We ran r²SCAN+rVV10 on C10H26Cl2N6NiO8 (P-1) and found that its density-of-states mass of conduction electrons is 2.9 m_e, its effective density of states in the conduction band at 300 K is 1.3e+20 cm⁻³, its energy difference from the first conduction band to the next with the same spin is 0.31 eV, its E_CBM(opposite spin) − E_CBM is 0.06 eV, its valence-band density-of-states effective mass is 15 m_e and its 300 K effective density of valence-band states N_V is 1.5e+21 cm⁻³.
When Br5 Cs2 Tl3 (C2/m) is calculated with r²SCAN+rVV10, the E_above_hull is 53 meV atom⁻¹, the cohesive energy (E_coh) is 2.95 eV atom⁻¹, the crystallographic density D_x is 5.27 g/cc and the energy of formation including the spin-orbit interaction is -1.293 eV atom⁻¹.
We ran HSE on Al1 In3 N3 Sb1 (Pm) (on the lattice of Ga3AlN3Sb) and found that its computed E_gap is 0.00 eV.
We ran r²SCAN+rVV10 with HSE06 band edges on the Ag(111)/Au2O3(010) interface (remark: this method failed a lab check: a barrier's change between two metals on one substrate) and found that its electron barrier height is 1.46 eV and its hole barrier height is 1.04 eV.
When tetragonal titanium dihydride is calculated with r²SCAN, the mean net atomic charge of Ti from Bader analysis is 1.49 e and the mean net atomic charge of H from Bader analysis is -0.74 e.
When As2 Pu1 Y1 (R-3m) is calculated with r²SCAN, the enthalpy of formation is -1.62 eV atom⁻¹.
When Ag2 Au1 Ni1 (R3m) is calculated with r²SCAN, the D(E) averaged from about 0.4 eV below to about 0.4 eV above E_F is 0.635 states/eV per atom, the spin polarization near the Fermi level is -52.48 % and the highest spin magnetic moment among all atomic sites is 0.613 Bohr magnetons.
We ran r²SCAN on Au2ZnSb (R-3m) and found that its enthalpy of formation is -0.03 eV atom⁻¹.
When La2 Pd9 Sn4 (P-3m1) is calculated with r²SCAN, the density of electronic states at ε_F is 0.51 per eV per atom.
We ran r²SCAN on a (33-1)-oriented C1 O1 Ti3 surface (C2/c) and found that its E_surf is 1.74 J m-2.
When the Cd(0001)/orthorhombic perovskite-type LaScO3(001) interface is calculated with r²SCAN+rVV10, the interlayer distance at the interface is 2.52 Å.
We ran r²SCAN+U on Co2 Li1 O4 (P2/m) (at 600 K) and found that its lattice thermal conductivity along the a axis within a single 100 nm grain is 7.6 W/mK, its lattice thermal conductivity along the b axis within a single 100 nm grain is 10 W/mK and its lattice thermal conductivity κ_L of an individual 100 nm crystallite along the c axis is 1.7 W/mK.